r2SCAN run on Ti8CO3 (C2/m) finished: average volume per atom = 12.3 A^3/atom
r2SCAN run on Nb4MnRu (Amm2) finished: average volume per atom = 16.0 A^3/atom
r2SCAN run on CrNiP2 (P63/mmc) finished: average volume per atom = 12.5 A^3/atom
r2SCAN+rVV10 run on BiSi2O4 (C2) finished: average volume per atom = 16.4 A^3/atom
PBEsol run on MgInGa4S8 (F-43m), -3% uniaxial strain along [111] finished: average volume per atom = 19.6 A^3/atom
r2SCAN run on Y5Cu2Al (I4/mcm) finished: average volume per atom = 24.9 A^3/atom
r2SCANh run on double perovskite Ca2ScTaO6 finished: average volume per atom = 12.1 A^3/atom
PBEsol run on TaMo2 (Fd-3m) finished: average volume per atom = 16.6 A^3/atom